Computed values

r²SCAN+rVV10 gives GdHfW3N71 in No. 1 a unit cell volume of 1155 Å³ and a number of formula units Z of 1.
MACE-MPA-0 (machine-learned potential) predicts that PbCdLa2O4Br2 in No. 38 has a unit-cell volume (20 atoms) of 456.7 Å³ and a volume per atom of 22.83 Å³.